Crystal  Space group  System  Theory  Remark  Result  observed
MnPd3Au2  Cmmm  -  r²SCAN  -  local magnetic moment on Mn 4.28 Bohr magnetons; local magnetic moment on Au 0.04 Bohr magnetons  -
Ca1 K1 O4 Rb1 Sn1  No. 10  -  GGA-PBEsol  -  volume per atom 15.2 Å^3/atom  -
Ag2 Ca1 Zn3  No. 191  -  r²SCAN  -  ρλ figure of merit along the worst transport axis 11.6 ×10⁻¹⁶ Ω m²  -
Hg1 O4 Pu1  No. 14  -  r²SCAN  -  density of states effective mass for electrons 1.9 m₀; effective density of states at the conduction band edge at room temperature 6.5e+19 per cm³; CB1–CB2 separation within the CBM spin channel 0.22 eV; energy of the opposite-spin conduction band minimum above the CBM 0.61 eV; valence-band hole effective mass 3.1 m₀; m*_DOS,h 4.4 m₀  -
Si6 Ta1 Ti2(001) surface  No. 21  19.6 Å film  GGA-PBEsol  -  work function Φ 3.89 eV  -
LaCoGe3  I4mm  -  AM05  -  net spin moment 0.00 μ_B/atom  -
CoGe(110) (C2/m)/ZrSiO4(110) (I4_1/amd) interface  -  -  r2SCAN+rVV10  this method failed a lab check: work of separation  separation work 0.77 J m-2  -
X1-Er2SiO5  -  -  r²SCAN  -  G 60.3 GPa; E-modulus 159 GPa; Poisson's ratio σ 0.32; density ρ 7.57 g/cm^3; K 140 GPa; Ranganathan–Ostoja-Starzewski anisotropy index 1.1  Er2SiO5 (C2/c): density = 6.8 g/cm³
hannayite ((NH4)2Mg3(HPO4)4·8H2O)  -  -  r2SCAN+rVV10  -  m*_DOS,h 17 m₀; NV (300 K) 1.7e+21 per cm³; energy separation ΔE to the next valence band 0.00 eV  -
B1 Ba1 La1 S4(10-1) surface  No. 11  B-terminated, with S beneath, from the bulk band edges  HSE  -  surface ionization potential 5.48 eV  -
As1 B4 P2 Sb1  No. 115  -  LDA  -  volume per atom 13.2 Å^3/atom  -
Hf1 Ir2 La1 Ti1  No. 119  -  r²SCAN  -  electric field gradient Vzz at La 6.96 ×10²¹ V/m²; quadrupole asymmetry parameter for lanthanum 0.00; unsigned quadrupole coupling constant (QCC) of La 34.7 MHz; highest ν_NQR(La) 7.43 MHz; quadrupole asymmetry parameter for hafnium 0.00  -
Ce1 Cl6 In1 Sr1  No. 163  -  r2SCAN+U  -  energy above the convex hull 61 meV per atom; density ρ 2.94 g/cm^3  -
Ce1 Hf2 Mo1 O8  No. 65  -  r2SCAN+U  -  net spin moment 0.00 μ_B/atom  -
Li1 O2 Ta1  No. 160  -  GGA-PBEsol  -  incompressibility 168 GPa  -
Fe1 Li2 O4 Si1  No. 31  -  a search for hops corrected in HSE06 (with a learned potential, which alone relaxed some or all structures)  -  HSE06 migration energy for vacancy-mediated Li diffusion along the most favorable pathway 0.76 eV  -
F5 Fr2 Hg1  No. 123  -  r²SCAN  -  theoretical direct gap Eg^dir 0.47 eV; theoretical band gap with SOC 0.47 eV  -
Ir1 Nb4 Rh3  No. 47  -  r²SCAN  -  ρλ figure of merit along the worst transport axis 8.39 ×10⁻¹⁶ Ω m²  -
As2 Ni4 Sb2 Zr3  No. 121  p-type transport  r2SCAN+SOC  The undoped crystal's own electrons and holes change the coefficient by 10 μV/K or more up to 10¹⁸ per cm³ at 600 K and up to 10²⁰ at 900 K, and the second set's often at heavier doping and lower temperature too. Those values, of which some even have their sign reversed, hang on the gap, and on giving electrons and holes the same relaxation time. r2SCAN usually makes a gap too narrow. HSE06 gives these bands a gap of 0.75 eV  S (600 K, doping 1e+18 cm⁻³) 434 μV K⁻¹; S (600 K, doping 1e+19 cm⁻³) 496 μV K⁻¹; S (600 K, doping 1e+20 cm⁻³) 305 μV K⁻¹; S (600 K, doping 1e+21 cm⁻³) 128 μV K⁻¹  -
perovskite LaTiO3  No. 62  double counting: following, kelvin: 600  r2SCAN+DMFT at 600 K, paramagnetic  -  Eg (DMFT, paramagnetic) 0.0 eV  LaTiO3 (orthorhombic perovskite, Pnma): band gap = 0.2 eV (Mott gap)
Ba3 Hf1 Mn2 O9  No. 194  -  r2SCAN+U  -  Bader partial charge averaged over Ba sites 1.60 e; Bader partial charge averaged over Mn sites 1.98 e; Bader partial charge averaged over Hf sites 2.65 e; Bader partial charge averaged over O sites -1.27 e  -
Cu2 Ge1 S3  No. 44  +1.5% biaxial strain in the (001) plane  PBEsol+D3(BJ)  -  density of states within about 0.2 eV of the Fermi energy 0.107 states/eV per atom  -
S1 Se1 W1  No. 187  S-site Br, 1 in 8  r2SCAN+D3(BJ)  -  substitutional energy 1.96 eV  -
La2 Li1 Nb1 O6  No. 146  -  GGA-PBEsol  doubtful  effective mass of electrons 2.04 m₀  -
orthorhombic GeS2  Fdd2  Ga on Ge's site, site 8a at 0 0 0  r2SCAN+rVV10 with HSE06 band edges  further charges may be stable  number of unpaired electrons (q = 0) 1; number of unpaired electrons (q = -1) 0.00  -
MnB4  Pnnm  -  r²SCAN  -  average linear thermal expansion coefficient at 200 K 3.0 10⁻⁶/K; average linear thermal expansion coefficient at room temperature 5.0 10⁻⁶/K; average linear thermal expansion coefficient at 400 K 6.3 10⁻⁶/K; average linear thermal expansion coefficient at 500 K 7.1 10⁻⁶/K; average linear thermal expansion coefficient at 700 K 7.9 10⁻⁶/K; average linear thermal expansion coefficient at 1000 K 8.4 10⁻⁶/K  -
CoRu2O6  Cmmm  -  r2SCAN+U  -  elastic constant C44 113 GPa; elastic constant C55 107 GPa; elastic constant C66 33.1 GPa  -
Ba2 Ca3 Zn2  No. 65  -  r²SCAN  -  Ba-5d N(EF) per eV per Ba atom 1.13; Ca-3d N(EF) per eV per Ca atom 0.80; Zn-3d N(EF) per eV per Zn atom 0.006  -
FePd2Cu  P4/mmm  +0.75% uniaxial strain along [001]  r²SCAN  -  volume per atom 13.5 Å^3/atom  -
Er2 O4 S1 Si1  No. 64  -  r²SCAN  -  mean Er on-site force constant 198 N/m; mean Si on-site force constant 768 N/m; mean O on-site force constant 290 N/m; mean S on-site force constant 132 N/m  -
Ga2SiSe  I-42d  -  r2SCAN+SOC  -  number density of carriers of each sign without doping at 600 K 1.9e+14 per cm³; number density of carriers of each sign without doping at 900 K 3.2e+16 per cm³  -
K3BiO4  P-1  -  r²SCAN  -  incompressibility 38 GPa  -